Q: What does r2SCAN give for NaTl3Cr2O8 in P-3m1?
A: The electron mass (in the ab plane) is 1.7 m_e and the electron mass (along c) is 2.9 m_e.

Q: What does r2SCAN give for YNi2Cu4 in I4/mmm?
A: The width of hyperbolic range is 0.00 eV and the mean interband ε2 from 800 to 2500 nm is 53.

Q: What does HSE06 + SOC give for electron carriers in ordered Mg0.5Hg0.5Se in P3m1?
A: The Seebeck coefficient at 600 K (doping 1e+18 per cm³) is -301 μV/K and the Seebeck coefficient at 600 K (doping 1e+19 per cm³) is -130 μV/K.

Task: estimate the r2SCAN+rVV10 with HSE06 band edges result for tetragonal InGaP2(100) [zincblende (110)] deposited on tetragonal Ga2AsP(100) [zincblende (110)].
Answer: valence offset (film less substrate) -0.179 eV and conduction offset (film less substrate) -0.158 eV

Task: estimate the r2SCAN result for ordered Cd0.375Zn0.625S0.5Se0.5 in P3m1 (at 2 GPa).
Answer: hole mass (harmonic mean over directions) 0.439 m_e

Task: estimate the r2SCAN result for Ca2BN2H in Pnma.
Answer: static dielectric constant 10.3

Q: What does r2SCAN give for KZnB3O6 in P-1?
A: The electron Frohlich coupling is 2.71, the electron polaron binding is 172 meV, the electron polaron mass is 1.0 m_e and the mean longitudinal polar phonon is 61 meV.

Task: estimate the r2SCAN+rVV10 result for LaMnInS3 in P2_1/m.
Answer: largest spin moment within a sphere 4.02 μB

Task: estimate the r2SCAN+rVV10 result for InSbSe in Pm.
Answer: bulk over shear modulus 2.00, longitudinal sound speed 2.63 km/s, transverse sound speed 1.44 km/s, mean sound speed 1.61 km/s, Debye temperature 148 K and minimum lattice thermal conductivity 0.30 W/(m K)

Q: What does r2SCAN + SOC give for Rb2SnS3 in C2/m?
A: The valence spin splitting is 0.00 meV, the valence spin splitting coefficient α is 0.00 eV Å, the conduction spin splitting is 0.00 meV and the conduction spin splitting coefficient α is 0.00 eV Å.

Q: What does PBEsol give for CaPdPO6 in P312?
A: The volume is 11.3 Å³/atom.

Task: estimate the r2SCAN result for Cr3Mn3B4 in Amm2.
Answer: bulk modulus 231 GPa